Calculated properties

[r2SCAN+rVV10] CaSnCl4 (C2/m) (remark: without LO-TO splitting): top optical phonon = 248 cm⁻¹
[revPBE+D3] tetragonal TlInSe2 (I4/mcm): energy of formation = -0.52 eV per atom
[HSE06 + SOC] Y2HfO5 (Cmcm, orthorhombic), p-type conduction: highest power factor over relaxation time (300 K) = 12 ×10¹⁰ W/(m K² s)
[r²SCAN] NbRhCu (I4mm): mean Bader basin volume (Nb) = 13.2 Å³, mean Bader basin volume (Rh) = 17.6 Å³, mean Bader basin volume (Cu) = 13.1 Å³
[r2SCAN+rVV10] FrIrCl6 (R-3m, rhombohedral), 193Ir Mössbauer resonance: isomer shift against Ir metal (Ir) = -0.35 mm/s
[PET-MAD-S 1.6 (machine-learned potential)] C11b Zr2Pd: lowest optical phonon at the zone centre (negative if imaginary) = 110.2 cm⁻¹
[r²SCAN] wurtzite GaN, Al_{Ga}-C_{N} complex: metastable transition level above valence band (+1/0) = -0.12 eV
[GGA-PBEsol] rock salt CaTe, +1.5% biaxial strain in the (110) plane: energy relative to the unstrained cell = 3.405 meV/atom, mean in-plane stress, positive in tension = 1.150 GPa